First-principles data

Q: What does HSE06 give for PbC4O4 [I4_1/amd]?
A: The calculated least direct gap is 4.83 eV, the calculated band gap with spin-orbit coupling is 4.29 eV and the calculated least direct gap with spin-orbit coupling is 4.69 eV.

Q: What does HSE06+D3(BJ) give for C2N2S2Se [Pnma] (pressure: 1.5 GPa)?
A: The mean electron mass is 0.72 m_e.